DFT results

At the DFT (r2SCAN) level, orthorhombic BaSi<sub>2</sub>O<sub>5</sub> shows a cell volume V (Z = 4) of 483.5 Å³.

According to r2SCAN+rVV10, Ga<sub>3</sub>SeS<sub>2</sub> in C2/m has a cell volume V of 543.4 Å³, a number of atoms in the cell of 24 and a volume per atom of 22.64 Å³.

At the DFT (r2SCAN) level, BaScAs in P4/nmm shows a cell volume V of 203.3 Å³ and a number of formula units Z of 2.

At the r2SCAN+rVV10 level, AuAs<sub>3</sub> in I-42d shows a cell volume V (Z = 4) of 384.5 Å³ and a volume per atom of 24.03 Å³.